PET-MAD corrected by r2SCAN, by classical dynamics run on Tl₂Sr₃Pb₂F₁₂ (thallium strontium lead fluoride) (C2/m, #12), element: F, temperature: 800, vacancies: 0 finished: log₁₀ D*_F (800 K, perfect crystal, MD with DFT-corrected potential, value or upper limit) = -5.90 cm²/s, log F-ion conductivity (or upper bound) of the defect-free crystal at 800 K = -0.86 log₁₀ of S/cm
PET-MAD corrected by r2SCAN, by classical dynamics run on Pb₂HgF₆ (lead mercury fluoride) (Immm, #71), element: F, temperature: 800, vacancies: 0 finished: log₁₀ D*_F (800 K, perfect crystal, MD with DFT-corrected potential, value or upper limit) = -4.73 cm²/s, log F-ion conductivity (or upper bound) of the defect-free crystal at 800 K = 0.46 log₁₀ of S/cm, activation energy for F diffusion in the perfect crystal from MD with a DFT-corrected potential = 0.24 eV